Computed values

rock salt CdO, native cadmium interstitial by r2SCAN with HSE06 band edges (remark: further charges may be stable) => (+2/+1) CTL above the VBM 0.87 eV, (+2/+1) CTL below the CBM 0.03 eV, (+1/0) CTL above the VBM 0.89 eV, (+1/0) CTL below the CBM 0.01 eV